First-principles data

Within DFT-r2SCAN, AsRh₂Sr₂ [C2/c] is found to have a real part of the relative permittivity at 633 nm of 0.95 and an imaginary part of the dielectric function at 633 nm of 17.
Bi₃Pd₂ [R-3c] was studied in r²SCAN+rVV10, where its real part of the relative permittivity at 633 nm equals -18 and its imaginary part of the dielectric function at 633 nm equals 18.